DFT results

tetragonal Ag2MgSiTe4 (I-4, #82) by r2SCAN+rVV10 -> cell volume 491.8 Å³, number of atoms in the cell 16
orthorhombic PbMgSSe (Pmm2, #25) by PET-OMat-S (machine-learned potential) -> cell volume 124.6 Å³, number of formula units Z 1
rhombohedral NaMo2S4 (R-3m, #166) by DFT (PBEsol) -> cell volume (hexagonal axes) 352.6 Å³, number of formula units Z 3, volume per atom 16.79 Å³
rhombohedral Mg2Zr3TiC2 (R3m, #160) by r2SCAN meta-GGA -> cell volume (hexagonal axes) 432.5 Å³, number of atoms in the cell 24, volume per atom 18.02 Å³
SiSeS (I41/a) by r2SCAN meta-GGA -> cell volume 1980 Å³, number of atoms in the cell 48, volume per atom 41.24 Å³
tetragonal In7NP6 (I-4m2, #119) by r2SCAN meta-GGA -> cell volume (28 atoms) 672.8 Å³
Ta6GaSi (P-6m2) by DFT-LDA -> cell volume 131.4 Å³, number of formula units Z 1, volume per atom 16.42 Å³
monoclinic Rh3AgGa2 (P2/m, #10) by DFT (PBEsol) (remark: doubtful: it relaxed to a cell whose proportions differ from the given one's by over 8%) -> cell volume 83.85 Å³, number of atoms in the cell 6
tetragonal ZrWO5 (I4mm, #107) by DFT (PBE) -> cell volume 277.1 Å³, number of atoms in the cell 14
hexagonal Sc2Mn2N3Cl3 (P-6m2, #187) by DFT (PBE) -> cell volume (10 atoms) 162.5 Å³, volume per atom 16.25 Å³
triclinic Zr4C2NO (P-1, #2) by DFT (PBEsol) -> cell volume 196.4 Å³, number of atoms in the cell 16, volume per atom 12.28 Å³
orthorhombic MgSn2S2Se (Immm, #71) by mBEEF -> cell volume (Z = 2) 280.1 Å³
Li5NCl2 (Immm) by DFT (PBEsol) -> cell volume 241.2 Å³, number of formula units Z 2, volume per atom 15.08 Å³
rhombohedral Mg3TiRh4 (R-3m, #166) by rMS-RPBEl -> cell volume (hexagonal axes) 356.2 Å³, number of atoms in the cell 24
tetragonal HgZn4Te5 (I-4m2, #119) by r2SCAN-L -> cell volume 601.5 Å³, number of formula units Z 2
rhombohedral RbCrSe2 (R-3m, #166) by OFR2 -> cell volume (hexagonal axes, Z = 3) 287.7 Å³
Nb4C3 (I4/mmm) by r2SCAN meta-GGA -> cell volume 177.1 Å³, number of atoms in the cell 14
triclinic K4LiAg3Ti2S8 (P1, #1) by DFT (PBEsol) -> cell volume 426.5 Å³, number of atoms in the cell 18
hexagonal DyNiIn (P-62m, #189) by r2SCAN meta-GGA -> cell volume (9 atoms) 178.1 Å³, volume per atom 19.79 Å³
trigonal TiNb2Se6 (P-3m1, #164) by r2SCAN+rVV10 -> cell volume (Z = 1) 199.7 Å³
monoclinic Rb2ThPbSeS3 (Pm, #6) by DFT (PBEsol) -> cell volume (Z = 1) 241.0 Å³
hexagonal ThPdAl (P-62m, #189) by r2SCAN meta-GGA -> cell volume (Z = 3) 192.4 Å³
orthorhombic sodium chloride (NaCl) (Cmcm, #63) by r2SCAN meta-GGA -> cell volume 187.4 Å³, number of atoms in the cell 8
tetragonal LaMg6In2 (P4/mmm, #123) by r2SCAN meta-GGA -> cell volume (Z = 1) 223.4 Å³